Co2PdS3 (space group P42/mmc) was studied in r2SCAN+rVV10, where its mass per unit volume equals 4.96 g/cm³, its E_compound − E_competing phases equals 25 meV atom⁻¹ and its cohesive energy equals 4.41 eV atom⁻¹.

copper indium oxide (space group R-3m) (in the CuRhO2 lattice) was studied in vdW-DF-cx, where its electron band mass equals 0.46 m_e.

Li5V3Te7O30 (space group P1) was studied in r2SCAN meta-GGA, where its mass per unit volume equals 4.65 g/cm³, its E_compound − E_competing phases equals 37 meV atom⁻¹ and its cohesive energy equals 4.29 eV atom⁻¹.

Mercury on the aluminum site (Hg_Al) (next to 8 Rh) in Ir-Rh-Al compound IrRh4Al5 (space group P4/m) (on 1 of 15 sublattice sites) was studied in DFT (PBEsol), where its lattice parameter a equals 6.697 angstrom, its lattice parameter c equals 2.995 angstrom, its mean distance between the dopant and its 8 nearest neighbours equals 2.682 angstrom and its volume change per atom equals 1.914 %.